At the G0W0 from r2SCAN level, Hf2Ge (space group I4/mcm) shows a G0W0 band narrowing at the Fermi level (r2SCAN starting point) of 1 %, a G0W0 occupied bandwidth (r2SCAN starting point) of 11.95 eV and a Fermi-level renormalisation factor Z from single-shot GW on r²SCAN of 0.714.